First-principles data

r2SCAN meta-GGA run on Ni3Sb5Te [P2/m] finished: cell volume per atom = 21.4 Å³ per atom